| Compound | Space group | Functional | Result |
|---|---|---|---|
| Ca2Mg3Ag9 | C222, no. 21 | r2SCAN meta-GGA | shear modulus 22 GPa; Young's modulus 61 GPa |
| C4H14Br2N2NiO6 | P21/c, no. 14 | r2SCAN+U+rVV10 | shear modulus 12.8 GPa; Young's modulus 33.2 GPa; Poisson ratio 0.30; density 2.41 g/cm³; hydrostatic bulk modulus 25.9 GPa; universal anisotropy index 1.1 |
| PbY4N3 | P63/mmc, no. 194 | r2SCAN meta-GGA | shear modulus 80 GPa; Young's modulus 197 GPa |
| YBiO3 | C2/c, no. 15 | r2SCAN meta-GGA | shear modulus 39.1 GPa; Young's modulus 98.6 GPa; Poisson ratio 0.26; density 7.02 g/cm³; hydrostatic bulk modulus 64.8 GPa; universal anisotropy index 0.68 |
| Mg2Pt8Sb | P4/mmm | r2SCAN meta-GGA | shear modulus 76.2 GPa; Young's modulus 202 GPa; Poisson ratio 0.33; density 16 g/cm³; hydrostatic bulk modulus 194 GPa; universal anisotropy index 0.39 |
| Nb2Cu2GeSi | P4mm, no. 99 | r2SCAN meta-GGA | shear modulus 95.4 GPa; Young's modulus 244 GPa; Poisson ratio 0.28; density 7.99 g/cm³; hydrostatic bulk modulus 186 GPa; universal anisotropy index 0.45 |
| Ti3MnB4 | Pmmm, no. 47 | r2SCAN meta-GGA | shear modulus 183 GPa; Young's modulus 430 GPa; Poisson ratio 0.17; density 5.16 g/cm³; hydrostatic bulk modulus 216 GPa; universal anisotropy index 0.34 |
| Mg5AgAu6 | Immm | r2SCAN meta-GGA | shear modulus 24.9 GPa; Young's modulus 68.7 GPa; Poisson ratio 0.38; density 11.2 g/cm³; hydrostatic bulk modulus 96.4 GPa; universal anisotropy index 8.2 |
| Lu4Zr3O12 | P1, no. 1 | r2SCAN meta-GGA | shear modulus 81.5 GPa; Young's modulus 213 GPa; Poisson ratio 0.31; density 8.06 g/cm³; hydrostatic bulk modulus 185 GPa; universal anisotropy index 0.37 |
| LuMnSi | Pnma, no. 62 | r2SCAN meta-GGA | shear modulus 67.3 GPa; Young's modulus 162 GPa; Poisson ratio 0.21; density 8.00 g/cm³; hydrostatic bulk modulus 91.1 GPa; universal anisotropy index 0.41 |
| Pd4AgAu | Cmmm, no. 65 | r2SCAN meta-GGA | shear modulus 45.6 GPa; Young's modulus 125 GPa; Poisson ratio 0.37; density 12.9 g/cm³; hydrostatic bulk modulus 163 GPa; universal anisotropy index 1.7 |
| Hf4Co7Ge6 | Im-3m, no. 229 | r2SCAN meta-GGA | shear modulus 111 GPa; Young's modulus 274 GPa; Poisson ratio 0.24; density 10.9 g/cm³; hydrostatic bulk modulus 175 GPa; universal anisotropy index 0.06 |
| BaMg3Sn2 | C2/m, no. 12 | r2SCAN meta-GGA | shear modulus 24.8 GPa; Young's modulus 61.2 GPa; Poisson ratio 0.23; density 4.29 g/cm³; hydrostatic bulk modulus 38.3 GPa; universal anisotropy index 0.41 |
| KBa2HfTaO7 | P4/mmm | r2SCAN meta-GGA | shear modulus 65 GPa; Young's modulus 166 GPa |
| SrGe(BO3)2 | R-3, no. 148 | r2SCAN meta-GGA | shear modulus 62.8 GPa; Young's modulus 163 GPa; Poisson ratio 0.29; density 4.26 g/cm³; hydrostatic bulk modulus 122 GPa; universal anisotropy index 2.3 |
| Rb2GaAlSn4 | P21, no. 4 | r2SCAN meta-GGA | shear modulus 28 GPa; Young's modulus 67 GPa |
| CaMgSn | P-62m, no. 189 | r2SCAN meta-GGA | shear modulus 37.4 GPa; Young's modulus 87.7 GPa; Poisson ratio 0.17; density 3.79 g/cm³; hydrostatic bulk modulus 44.7 GPa; universal anisotropy index 0.02 |
| La2MoO6 | I41/acd, no. 142 | r2SCAN meta-GGA | shear modulus 48.1 GPa; Young's modulus 125 GPa; Poisson ratio 0.30; density 5.78 g/cm³; hydrostatic bulk modulus 103 GPa; universal anisotropy index 0.10 |
| Gd2NBr3 | P-1 | r2SCAN+rVV10 | shear modulus 14.5 GPa; Young's modulus 38.4 GPa; Poisson ratio 0.32; density 5.97 g/cm³; hydrostatic bulk modulus 34.7 GPa; universal anisotropy index 3.7 |
| ScSbS3 | P21/m | r2SCAN+rVV10 | shear modulus 19.4 GPa; Young's modulus 49.3 GPa; Poisson ratio 0.27; density 3.76 g/cm³; hydrostatic bulk modulus 31.7 GPa; universal anisotropy index 2.3 |
| MoSi2-type TaNi2 | - | r2SCAN meta-GGA | shear modulus 86 GPa; Young's modulus 231 GPa |
| KV2O5 | Pmmn, no. 59 | DFT (PBEsol) | shear modulus 30 GPa; Young's modulus 73 GPa |
| CsUO3Br | P21/m, no. 11 | r2SCAN+rVV10 | shear modulus 16.0 GPa; Young's modulus 40.4 GPa; Poisson ratio 0.26; density 5.89 g/cm³; hydrostatic bulk modulus 25.8 GPa; universal anisotropy index 2.0 |
| Nb2O2(Se2O5)(SeO3)2 | Pc | r2SCAN meta-GGA | shear modulus 23.6 GPa; Young's modulus 58.2 GPa; Poisson ratio 0.23; density 4.26 g/cm³; hydrostatic bulk modulus 34.8 GPa; universal anisotropy index 2.2 |
| Y2Hf2Ir3 | R-3m, no. 166 | r2SCAN meta-GGA | shear modulus 62.1 GPa; Young's modulus 159 GPa; Poisson ratio 0.28; density 12.6 g/cm³; hydrostatic bulk modulus 114 GPa; universal anisotropy index 0.85 |
| Li2In4AlAs3Se4 | I-4m2, no. 119 | r2SCAN+rVV10 | shear modulus 22 GPa; Young's modulus 56 GPa |
| Mn3Sn2 | Pnma, no. 62 | r2SCAN meta-GGA | shear modulus 54 GPa; Young's modulus 129 GPa |
| CaSi4O9 | C2, no. 5 | r2SCAN meta-GGA | shear modulus 88 GPa; Young's modulus 221 GPa |
| RbNaSeO3 | P-3m1 | r2SCAN meta-GGA | shear modulus 19.4 GPa; Young's modulus 49.2 GPa; Poisson ratio 0.27; density 3.90 g/cm³; hydrostatic bulk modulus 35.3 GPa; universal anisotropy index 1.9 |
| Ba4TiP4 | P42/nmc, no. 137 | r2SCAN+rVV10 | shear modulus 18.8 GPa; Young's modulus 49.5 GPa; Poisson ratio 0.31; density 4.19 g/cm³; hydrostatic bulk modulus 44.2 GPa; universal anisotropy index 0.59 |
| ZrTa2 | P-3m1, no. 164 | r2SCAN meta-GGA | shear modulus 33 GPa; Young's modulus 92 GPa |
| LiUO2(BO3) | P21/c, no. 14 | r2SCAN meta-GGA | shear modulus 34.7 GPa; Young's modulus 89.0 GPa; Poisson ratio 0.28; density 5.52 g/cm³; hydrostatic bulk modulus 62.9 GPa; universal anisotropy index 2.1 |